Simulation summary

Hf8In in I4/mmm by r2SCAN-L => volume of the conventional unit cell 399.5 Å³, number of atoms in the cell 18, volume per atom 22.19 Å³
Rb₂Mg₃GeAs₄ in C222 by r2SCAN+rVV10 => conventional cell volume 537.6 Å³, number of formula units Z 2
CO2 in P42/mnm by rVV10 (remark: doubtful: two programs disagree under rVV10) => cell volume V 83.75 Å³, number of formula units Z 2
CaZnSn in P6₃mc by r²SCAN => unit cell volume 141.6 Å³, number of formula units Z 2